First-principles data

crystal	space group	functional	result
rock-salt TiC	Fm-3m, No. 225	DFT-LDA	density of states within about 0.4 eV of the Fermi energy 0.158 states/eV per atom
LaInH	P4/mmm, No. 123	r2SCAN meta-GGA	mean atomic volume 20.4 Å^3/atom